MgZn2-type Na₂Ba, W on the Na site (WNa) (site 1 of 2), 1 out of 24 by PET-OMat-S (machine-learned potential) => substitution energy 4.8 eV
Li₄TbY₃S₈ [#166] by r2SCAN shifted to the HSE06 gap (remark: 4f levels left out) => onset of direct absorption at 1 per μm 3.86 eV, computed onset above band gap 0.98 eV, onset of direct absorption at 10 per μm 3.92 eV, direct absorption at 589 nm 0.00 per μm, efficiency of an ideal solar cell 0.5 μm thick by direct absorption 0.2 %
monoclinic ZrO₂ [#14], complex of Sc on the Zr site and C on the O site (ScZr–CO) by hybrid DFT (HSE06) => metastable transition level above valence band (0/-1) 3.41 eV, metastable transition level below conduction band (0/-1) 1.80 eV, metastable transition level above valence band (-1/-2) 3.40 eV, metastable transition level below conduction band (-1/-2) 1.81 eV, metastable transition level above valence band (-2/-3) 3.06 eV, metastable transition level below conduction band (-2/-3) 2.15 eV
CdPbTeO₆ [#149] by DFT (r2SCAN) => formation energy -1.1 eV per atom
ordered Sn₀.₅Ge₀.₅ [#164], at a pressure of 4 GPa by MACE-MPA-0 (machine-learned potential) => lowest optical phonon at the zone centre (negative if imaginary) 48.69 cm⁻¹
SrGaSi [#187] by DFT (PBEsol) => resistivity times mean free path, ρλ (in the basal plane) 15.66 10⁻¹⁶ Ω m², resistivity times mean free path, ρλ (along c) 30.73 10⁻¹⁶ Ω m²
ordered Hg₀.₄Zn₀.₆Te [#5] by r2SCAN+rVV10 => formation energy -0.4 eV per atom
Ti₆Ir₅Cu [#65] by DFT (r2SCAN) => unscreened plasma energy of free electrons 4.19 eV, least unscreened plasma energy over polarisations 3.68 eV, lowest plasmon 13.61 eV, sunlight absorbed by an opaque piece 43 %, daylight through a 10 nm film 21 %, width of hyperbolic range 0.00 eV
RbLiPaTe₄ [#11] by r2SCAN+rVV10 => nearest neighbours (Li–Te) 2.61 Å, nearest neighbours (Pa–Te) 2.94 Å, nearest neighbours (Rb–Te) 3.58 Å
Bi3ScS6 [P21/m] by r2SCAN+rVV10 => computed least direct gap with spin-orbit coupling 0.94 eV
C₁₃H₁₈F₃NO₄ [#4] by r2SCAN+rVV10 => volume 9 Å³ per atom
Ti₂VNi₉ [#123] by DFT (r2SCAN) => states at the Fermi level 0.33 per eV per atom
Ru₂Al₃ [#139] by hybrid DFT (HSE06) => formation energy -0.9 eV per atom
TaPt₂Zn₂ [#65] by DFT (r2SCAN) => reflectance (450 nm) 46 %, reflectance (550 nm) 51 %, reflectance (633 nm) 56 %, reflectance (650 nm) 57 %
Ca₆PdZn₅ [#65] by DFT (r2SCAN) => states at the Fermi level per eV per atom of its element (Ca 3d) 0.65, states at the Fermi level per eV per atom of its element (Pd 4d) 0.14, states at the Fermi level per eV per atom of its element (Zn 3d) 0.006
Ca₂MgMoO₆ [#14] by DFT (r2SCAN) => nearest neighbours (Mo–O) 1.91 Å, nearest neighbours (Mg–O) 2.06 Å, nearest neighbours (Ca–O) 2.32 Å
Mg6AuZn5 [P2/m] by DFT (r2SCAN) => colour CIELAB (L*) 95, colour CIELAB (a*) -1, colour CIELAB (b*) 9, colour CIELAB (C*) 9
MgZrPt [#62] by DFT (r2SCAN) => plasma frequency 3.24 eV, rms Fermi velocity 3.83 ×10⁵ m/s, resistivity times mean free path 19.2 ×10⁻¹⁶ Ω m², lowest plasma frequency 3.07 eV, highest plasma frequency 3.55 eV, resistivity times mean free path along best axis 15.9 ×10⁻¹⁶ Ω m²
Ag₁₅Al₄Sn [#123] by DFT (r2SCAN) => states at Fermi level with spin-orbit coupling 0.29 per eV per atom
CaLa₃Ru [#221] by DFT (r2SCAN) => electrons per atom (filled shells, La 5d) 2.2, band centre from the Fermi level (filled shells, La 5d) -1.50 eV, electrons per atom (filled shells, La 4f) 0.2, band centre from the Fermi level (filled shells, La 4f) -1.59 eV, electrons per atom (filled shells, Ru 4d) 7.4, band centre from the Fermi level (filled shells, Ru 4d) -2.41 eV
TaW₅ [#12] by DFT (r2SCAN) => elastic constant (C46) 1.2 GPa
La2MgRuC [P4/mmm] by DFT (r2SCAN) => states at the Fermi level 0.52 per eV per atom
K₃AgPu₂O₉ [#164] by r2SCAN+U => net magnetic moment 0.0 μB per atom
Ca2Pt3Ge2 [C2/m] by DFT (r2SCAN) => states at the Fermi level per eV per atom of its element (Ca 3d) 0.25, states at the Fermi level per eV per atom of its element (Pt 5d) 0.26, states at the Fermi level per eV per atom of its element (Ge 4s) 0.032, states at the Fermi level per eV per atom of its element (Ge 4p) 0.45